DFT results

rhombohedral MgAg7F12 (space group R-3) was studied in r²SCAN, where its energy above hull equals 103 meV/atom, its cohesive energy equals 3.16 eV/atom, its states at Fermi level equals 0.29 per eV per atom, its unenhanced Sommerfeld coefficient equals 13.8 mJ/(mol K²) and its density equals 4.11 g/cm³.